crystal & symmetry & theory & result \\
\hline
Ni5PdTe8 & F-43m & r²SCAN & E_hull 4 meV/atom; E_coh 3.49 eV atom⁻¹; density of states at the Fermi level 0.53 per eV per atom; unenhanced Sommerfeld coefficient γ 17.5 mJ/(mol K²); density 7.55 g/cm³; formation energy with SOC -0.234 eV atom⁻¹ \\
AlAuSe2 & Ibam & r2SCAN+rVV10 & vibrational contribution to the entropy at 50 K 29.2 J/(mol K); vibrational contribution to the entropy at 100 K 64.0 J/(mol K); vibrational contribution to the entropy at 200 K 115.6 J/(mol K); vibrational contribution to the entropy at 298 K 150.8 J/(mol K); vibrational contribution to the entropy at 600 K 217.6 J/(mol K); vibrational contribution to the entropy at 1000 K 268.0 J/(mol K) \\